1. Ir3Si2 (space group #164), (0001) biaxial strain, ε = -2%: vdW-DF3-opt1 near-Fermi-level density of states (DOS, window half-width ≈ 0.2 eV) 0.210 states/eV per atom, elastic strain energy 11.50 meV per atom, mean in-plane stress σ∥ (positive = tensile) -6.091 GPa
2. MnCoS2 (space group #115): DFT-r2SCAN near-Fermi-level density of states (DOS, window half-width ≈ 0.2 eV) 0.582 states/eV per atom, avg. Fermi velocity vF 2.397 10⁵ m/s
3. LaPtPO (space group P4/nmm): DFT-HSE06 near-Fermi-level density of states (DOS, window half-width ≈ 0.2 eV) 0.236 states/eV per atom
4. TlInSe (space group #12): DFT-PBEsol near-Fermi-level density of states (DOS, window half-width ≈ 0.2 eV) 0.250 states/eV per atom
5. MgZnGa(11-20) slab (space group #187), 10.8 Å slab: DFT-r2SCAN near-Fermi-level density of states (DOS, window half-width ≈ 0.2 eV) 0.414 states/eV per atom
6. Pb4HgSTe4 (space group I4mm): DFT-r2SCAN near-Fermi-level density of states (DOS, window half-width ≈ 0.2 eV) 0.324 states/eV per atom
7. LaHf2In3 (space group #123): DFT-PBEsol near-Fermi-level density of states (DOS, window half-width ≈ 0.2 eV) 0.794 states/eV per atom
8. WNb2Mo3 (space group #38): r2SCAN+SOC near-Fermi-level density of states (DOS, window half-width ≈ 0.2 eV) 0.483 states/eV per atom
9. Hf2Zn(100) slab (space group #139), 8.0 Å slab: DFT-HSE06 near-Fermi-level density of states (DOS, window half-width ≈ 0.2 eV) 0.649 states/eV per atom
10. Pd5Si3 (space group #65): DFT-PBEsol near-Fermi-level density of states (DOS, window half-width ≈ 0.2 eV) 0.413 states/eV per atom